Computed values

Task: estimate the r2SCAN+rVV10 result for Hf₂Se₃S in Pmn2₁ (at 600 kelvin).
Answer: frequency below which phonons contribute 50% of κ_L in 100 nm grains 51 1/cm and frequency below which phonons contribute 90% of κ_L in 100 nm grains 104 1/cm

Task: estimate the r2SCAN+U result for SrCrF₄ in I4/mcm (at 300 kelvin).
Answer: frequency below which phonons contribute 50% of κ_L in 100 nm grains 66 1/cm and frequency below which phonons contribute 90% of κ_L in 100 nm grains 204 1/cm

Task: estimate the DFT (r2SCAN) result for Lu2ZrO5 in Cmcm (at 300 K).
Answer: frequency below which phonons contribute 50% of κ_L in 100 nm grains 78 1/cm and frequency below which phonons contribute 90% of κ_L in 100 nm grains 259 1/cm

Task: estimate the r2SCAN+U result for mullite-type LaMn₂O₅ (at 600 kelvin).
Answer: frequency below which phonons contribute 50% of κ_L in 100 nm grains 76 1/cm and frequency below which phonons contribute 90% of κ_L in 100 nm grains 260 1/cm

Task: estimate the DFT (r2SCAN) result for NaAlMo₂O₈ in C2/c (at 300 kelvin).
Answer: frequency below which phonons contribute 50% of κ_L in 100 nm grains 79 1/cm and frequency below which phonons contribute 90% of κ_L in 100 nm grains 346 1/cm

Q: What does DFT (r2SCAN) give for In₂SnSiP₄ in Fmm2 (at 300 kelvin)?
A: The frequency below which phonons contribute 50% of κ_L in 100 nm grains is 52 1/cm and the frequency below which phonons contribute 90% of κ_L in 100 nm grains is 100 1/cm.

Task: estimate the DFT (r2SCAN) result for apatite-type Sr₁₀(PO₄)₆S (at 300 kelvin).
Answer: frequency below which phonons contribute 50% of κ_L in 100 nm grains 67 1/cm and frequency below which phonons contribute 90% of κ_L in 100 nm grains 163 1/cm

Q: What does DFT (r2SCAN) give for olivine-type Mg₂GeSe₄ (at 300 kelvin)?
A: The frequency below which phonons contribute 50% of κ_L in 100 nm grains is 48 1/cm and the frequency below which phonons contribute 90% of κ_L in 100 nm grains is 106 1/cm.

Q: What does r2SCAN+U give for Cs₂MnF₅ in P4/mmm (at 300 kelvin)?
A: The frequency below which phonons contribute 50% of κ_L in 100 nm grains is 56 1/cm and the frequency below which phonons contribute 90% of κ_L in 100 nm grains is 301 1/cm.

Task: estimate the r2SCAN+rVV10 result for TaOBr3 in C2/m (at 300 K).
Answer: frequency below which phonons contribute 50% of κ_L in 100 nm grains 113 1/cm and frequency below which phonons contribute 90% of κ_L in 100 nm grains 625 1/cm

Task: estimate the r2SCAN+U result for MnHf(AsO4)2 in I-4m2 (at 300 K).
Answer: frequency below which phonons contribute 50% of κ_L in 100 nm grains 88 1/cm and frequency below which phonons contribute 90% of κ_L in 100 nm grains 209 1/cm

Q: What does r2SCAN+rVV10 give for Ca2CdAs2 in Cmc21 (at 600 K)?
A: The frequency below which phonons contribute 50% of κ_L in 100 nm grains is 44 1/cm and the frequency below which phonons contribute 90% of κ_L in 100 nm grains is 137 1/cm.

Task: estimate the r2SCAN+rVV10 result for ScP₂S₆ in R3 (at 600 kelvin).
Answer: frequency below which phonons contribute 50% of κ_L in 100 nm grains 46 1/cm and frequency below which phonons contribute 90% of κ_L in 100 nm grains 98 1/cm

Q: What does r2SCAN+rVV10 give for Zn₃BeTe₄ in P-43m (at 600 kelvin)?
A: The frequency below which phonons contribute 50% of κ_L in 100 nm grains is 50 1/cm and the frequency below which phonons contribute 90% of κ_L in 100 nm grains is 90 1/cm.

Task: estimate the r2SCAN+rVV10 result for BaCaMgAs₂ in Cmc2₁ (at 300 kelvin).
Answer: frequency below which phonons contribute 50% of κ_L in 100 nm grains 58 1/cm and frequency below which phonons contribute 90% of κ_L in 100 nm grains 137 1/cm

Task: estimate the r2SCAN+U result for double perovskite Ca₂FeSbO₆ (at 600 kelvin).
Answer: frequency below which phonons contribute 50% of κ_L in 100 nm grains 89 1/cm and frequency below which phonons contribute 90% of κ_L in 100 nm grains 258 1/cm

Task: estimate the DFT (r2SCAN) result for LiEu₂(CN₂)I₃ in Fd-3m (at 300 kelvin).
Answer: frequency below which phonons contribute 50% of κ_L in 100 nm grains 34 1/cm and frequency below which phonons contribute 90% of κ_L in 100 nm grains 85 1/cm

Task: estimate the DFT (r2SCAN) result for Sr₆BiAl(BO₃)₆ in R-3 (at 300 kelvin).
Answer: frequency below which phonons contribute 50% of κ_L in 100 nm grains 53 1/cm and frequency below which phonons contribute 90% of κ_L in 100 nm grains 187 1/cm

Task: estimate the r2SCAN+U result for Sr₃Cr₂Ge₃O₁₂ in Ia-3d (at 300 kelvin).
Answer: frequency below which phonons contribute 50% of κ_L in 100 nm grains 79 1/cm and frequency below which phonons contribute 90% of κ_L in 100 nm grains 195 1/cm

Task: estimate the DFT (r2SCAN) result for triclinic WO₃ in P-1 (at 300 kelvin).
Answer: frequency below which phonons contribute 50% of κ_L in 100 nm grains 88 1/cm and frequency below which phonons contribute 90% of κ_L in 100 nm grains 342 1/cm

Q: What does DFT (r2SCAN) give for AgInCr4S8 in F-43m (at 300 K)?
A: The frequency below which phonons contribute 50% of κ_L in 100 nm grains is 63 1/cm and the frequency below which phonons contribute 90% of κ_L in 100 nm grains is 196 1/cm.

Q: What does r2SCAN+rVV10 give for KLaSiSe₄ in P2₁ (at 600 kelvin)?
A: The frequency below which phonons contribute 50% of κ_L in 100 nm grains is 28 1/cm and the frequency below which phonons contribute 90% of κ_L in 100 nm grains is 142 1/cm.

Q: What does DFT (r2SCAN) give for Ca₃NbN₃ in Cmcm (at 600 kelvin)?
A: The frequency below which phonons contribute 50% of κ_L in 100 nm grains is 89 1/cm and the frequency below which phonons contribute 90% of κ_L in 100 nm grains is 273 1/cm.

Task: estimate the r2SCAN+U result for Ni₂TiO₄ in Fd-3m (at 600 kelvin).
Answer: frequency below which phonons contribute 50% of κ_L in 100 nm grains 107 1/cm and frequency below which phonons contribute 90% of κ_L in 100 nm grains 245 1/cm